Simulation summary

Crystal  Symmetry  Case  Theory  Remark  Result
Li8Ag  I4/mmm, #139  -  AM05  -  density of states within about 0.2 eV of the Fermi level 0.453 states/eV per atom
RbZn(HSeO3)2Cl  P2/c  holes  r²SCAN + SOC  The holes are so heavy that they may hop rather than move in bands, which the calculation assumes  highest power factor over relaxation time (300 K) 9.1 ×10¹⁰ W/(m K² s); highest power factor over relaxation time (600 K) 11 ×10¹⁰ W/(m K² s); highest power factor over relaxation time (900 K) 11 ×10¹⁰ W/(m K² s)
Si (elemental silicon)  -  Co interstitial  r²SCAN with HSE06 band edges  -  unpaired electrons (charge +1) 2; unpaired electrons (charge 0) 1
Dy2Ni12As7  P-6, #174  -  r²SCAN  -  resistivity times mean free path along worst axis 51.3 ×10⁻¹⁶ Ω m²
Ca3GeO  Pnma  at 300 K  r²SCAN  -  frequency below which heat is carried (50%) 94 cm-1; frequency below which heat is carried (90%) 299 cm-1
YCo4Sn6  I-42m, #121  -  PBEsol  -  formation energy -0.3 eV per atom
ordered TlBr0.6I0.4  C2/m, #12  neutral Br vacancy defect (6-fold site), 30-atom cell, from the pure elements  PBEsol  -  formation energy 2.9 eV
CdP2 (cadmium diphosphide)  I4_122, #98  hole transport  r²SCAN + SOC  The undoped crystal's own electrons and holes change the coefficient by 10 μV/K or more up to 10¹⁸ per cm³ at 900 K, and the second set's often at heavier doping and lower temperature too. Those values hang on the gap, and on giving electrons and holes the same relaxation time. r2SCAN usually makes a gap too narrow. HSE06 gives these bands a gap of 1.36 eV  Seebeck coefficient at 600 K (doping 1e+18 per cm³) 584 μV/K; Seebeck coefficient at 600 K (doping 1e+19 per cm³) 387 μV/K; Seebeck coefficient at 600 K (doping 1e+20 per cm³) 198 μV/K; Seebeck coefficient at 600 K (doping 1e+21 per cm³) 59 μV/K
Sc2MnIr5B2  P4/mbm  -  r²SCAN  -  states at Fermi level with spin-orbit coupling 0.29 per eV per atom; cohesive energy with spin-orbit coupling 6.40 eV/atom
Cd4Zn2SeS3Te2  C2  -1.5% biaxial strain in the (001) plane  r²SCAN  -  energy relative to the unstrained cell 2.180 meV/atom; mean in-plane stress, positive in tension -0.884 GPa
Hf6AuAl2  P-62m, #189  -  r²SCAN  -  absorption of a small sphere in water (400 to 700 nm) 13 μm²/μm³; absorption of a small sphere in water (700 to 1350 nm) 5.4 μm²/μm³
Ag4TeO5  I4/m  electrons  r²SCAN + SOC  The undoped crystal's own electrons and holes change the coefficient by 10 μV/K or more up to 10¹⁹ per cm³ at 300 K, up to 10¹⁹ at 600 K and up to 10²⁰ at 900 K, and the second set's often at heavier doping and lower temperature too. Those values hang on the gap, and on giving electrons and holes the same relaxation time. r2SCAN usually makes a gap too narrow. HSE06 gives these bands a gap of 0.86 eV  highest power factor over relaxation time (with a coefficient of at least 100 microvolt per K, 600 K) 7.2 ×10¹⁰ W/(m K² s); highest power factor over relaxation time (with a coefficient of at least 100 microvolt per K, 900 K) 14 ×10¹⁰ W/(m K² s)